Simulation summary

formula; space group; system; functional; remark; result
Zr₅FeBi₂; Pbam; -; DFT (r2SCAN); -; "average Bader volume per Zr atom 18.1 Å^3; average Bader volume per Fe atom 24.0 Å^3; average Bader volume per Bi atom 33.2 Å^3"
Th₁₁Os₈Ta₂B₂O₂₀; P4/mmm; -; DFT (r2SCAN); -; "density ρ 12.46 g/cm^3; ΔE vs. competing phases 29 meV atom⁻¹; cohesive energy per atom 8.02 eV/atom; DOS at the Fermi level 0.21 per eV per atom"
RbCoPaS₃; Cmcm; -; DFT (r2SCAN); -; "magnitude of the Co quadrupole coupling constant 63.7 MHz; highest zero-field quadrupole resonance frequency of the Co nuclei 13.3 MHz"
SrSi2-type BaSi₂; -; conduction electrons; HSE06+SOC; -; "thermopower at 600 K for a doping level of 1e+18 cm⁻³ 168 μV K⁻¹; thermopower at 600 K for a doping level of 1e+19 cm⁻³ -196 μV K⁻¹; thermopower at 600 K for a doping level of 1e+20 cm⁻³ -290 μV K⁻¹; thermopower at 600 K for a doping level of 1e+21 cm⁻³ -124 μV K⁻¹"
AgSnSb; F-43m; -; PBEsol+D3(BJ); -; "stiffness matrix element C11 107.7 GPa; stiffness matrix element C12 61.04 GPa; stiffness matrix element C44 -1.36 GPa"
SnSTe; C2; neutral Sn-on-Te antisite (Sn(Te)) (site 2 of 2), simulation box of 24 atoms; DFT (r2SCAN); doubtful: the average over energy may be far from the value at the Fermi level itself, and can even change the other way; N(E) within ~0.4 eV of EF 0.188 states/eV per atom
MnFe₃Ni₈; Fmmm; [001], [010] shear strain component = +4.5%; DFT-PBEsol; -; "mean nearest-neighbor separation 2.420 angstrom; d_min(Mn–first shell) 2.445 angstrom; first-shell Mn bond distance (max.) 2.565 angstrom"
TlCuAlF6; C2; -; DFT (r2SCAN); -; "ΔE_hull 43 meV atom⁻¹; cohesive energy per atom 4.39 eV/atom; density ρ 4.88 g/cm^3; SOC-corrected formation energy -2.720 eV/atom"
TaMo₄(101) slab; I4/m; -; DFT (r2SCAN); -; surface energy γ 3.36 J/m^2
SnTaS₂; P6̄m2; -; DFT (r2SCAN); -; formation enthalpy -0.94 eV/atom
In4GaAl2As7; Cm; Ge substituting for As (site 3 of 7), 1 in 21; DFT (r2SCAN); -; "lattice parameter a 13.88 angstrom; cell length b 4.188 angstrom; unit-cell parameter c 12.55 angstrom; average nearest-neighbor distance at the 4-coordinate dopant site 2.498 angstrom; ΔV/V (per-atom volumes) 0.167 %"
YNi₂C₂; Pm; -; DFT (r2SCAN); -; "density ρ 6.41 g/cm^3; ΔE vs. competing phases 86 meV atom⁻¹; cohesive energy per atom 6.01 eV/atom; DOS at the Fermi level 0.35 per eV per atom"